First-principles data

Q: What does r²SCAN give for tetragonal TiTa3Mn2 in P4/mmm, No. 123?
A: The electric field gradient Vzz at Ti is 1.73 ×10²¹ V/m², the quadrupole asymmetry parameter for titanium is 0.00, the magnitude of the Ti quadrupole coupling constant is 10.3 MHz, the highest pure quadrupole resonance frequency of titanium is 2.22 MHz, the electric field gradient Vzz at Mn is -0.85 ×10²¹ V/m² and the quadrupole asymmetry parameter for manganese is 0.00.

Task: estimate the r²SCAN result for tetragonal CaLaRh5As2 in P4/mmm, No. 123.
Answer: electric field gradient Vzz at Ca -3.29 ×10²¹ V/m², quadrupole asymmetry parameter for calcium 0.00, magnitude of the Ca quadrupole coupling constant 3.25 MHz, highest pure quadrupole resonance frequency of calcium 0.696 MHz, electric field gradient Vzz at La -5.99 ×10²¹ V/m² and quadrupole asymmetry parameter for lanthanum 0.00

Task: estimate the r²SCAN result for tetragonal LaCuZnSi2 in I-4m2, No. 119.
Answer: electric field gradient Vzz at Si 2.58 ×10²¹ V/m² and quadrupole asymmetry parameter for silicon 0.43

Task: estimate the r²SCAN result for Sr5(PO4)3Br in P63/m.
Answer: electric field gradient Vzz at P 0.71 ×10²¹ V/m², quadrupole asymmetry parameter for phosphorus 0.29, electric field gradient Vzz at Br 4.36 ×10²¹ V/m², quadrupole asymmetry parameter for bromine 0.00, magnitude of the Br quadrupole coupling constant 32.6 MHz and highest pure quadrupole resonance frequency of bromine 16.3 MHz

Task: estimate the r2SCAN+rVV10 result for cubic Yb3SbBr3 in Pm-3m, No. 221.
Answer: electric field gradient Vzz at Sb 0.00 ×10²¹ V/m², electric field gradient Vzz at Br -12.2 ×10²¹ V/m², quadrupole asymmetry parameter for bromine 0.00, magnitude of the Br quadrupole coupling constant 90.9 MHz and highest pure quadrupole resonance frequency of bromine 45.4 MHz

Task: estimate the r²SCAN result for orthorhombic CuGeON in Pmc21, No. 26.
Answer: electric field gradient Vzz at N -4.39 ×10²¹ V/m², quadrupole asymmetry parameter for nitrogen 0.62, magnitude of the N quadrupole coupling constant 2.17 MHz and highest pure quadrupole resonance frequency of nitrogen 1.96 MHz

Q: What does r2SCAN+U give for monoclinic Mg2CrTaO6 in P21/m, No. 11?
A: The electric field gradient Vzz at Cr is -1.44 ×10²¹ V/m², the quadrupole asymmetry parameter for chromium is 0.24, the magnitude of the Cr quadrupole coupling constant is 5.23 MHz, the highest pure quadrupole resonance frequency of chromium is 2.64 MHz, the electric field gradient Vzz at Ta is 27.4 ×10²¹ V/m² and the quadrupole asymmetry parameter for tantalum is 0.10.

Task: estimate the r²SCAN result for SrCa2Zn2Ga2 in R-3m.
Answer: electric field gradient Vzz at Ga 3.83 ×10²¹ V/m², quadrupole asymmetry parameter for gallium 0.00, magnitude of the Ga quadrupole coupling constant 15.9 MHz and highest pure quadrupole resonance frequency of gallium 7.93 MHz